Within HSE06 with spin–orbit coupling, In0.8125Al0.1875As0.625Sb0.375/GaSb on GaSb(001) is found to have an electron barrier from the first layer into the second of 0.491 eV, a hole barrier from the first layer into the second of -0.300 eV, a theoretical first layer's gap of 0.398 eV and a theoretical second layer's gap of 0.589 eV. tetragonal La4Ba2As3O2 (I4/mmm) was studied in r²SCAN+rVV10, where its states at the Fermi level per eV per atom of its element (Ba 5d) equals 0.27, its states at the Fermi level per eV per atom of its element (La 5d) equals 0.52, its states at the Fermi level per eV per atom of its element (La 4f) equals 0.060, its states at the Fermi level per eV per atom of its element (As 4s) equals 0.002, its states at the Fermi level per eV per atom of its element (As 4p) equals 0.033 and its states at the Fermi level per eV per atom of its element (O 2p) equals 0.016. cubic PtNiSc2 (Fm-3m) was studied in r²SCAN, where its elastic constant (C11) equals 183 GPa, its elastic constant (C12) equals 111 GPa and its elastic constant (C44) equals 53.5 GPa. Within HSE06, orthorhombic ordered AlSe0.2S0.8 (Immm) (fixed Sc5SeS4 cell) is found to have a theoretical band gap of 0.00 eV.